First-principles data

DFT (r2SCAN) gives the (001) surface of SrP2O6 (P21/c) (ending in Sr over O) a position of filled surface states above the valence band edge of 1.01 eV, a depth of empty surface states below the conduction band minimum of 1.73 eV and a mean of the two principal surface stresses (tension positive) of -0.6 N/m.